PBE+D3(BJ) run on orthorhombic B3PN2 in Imm2, orthorhombic finished: energy of mixing from BP and BN in the F-43m structure = 446.4 meV/atom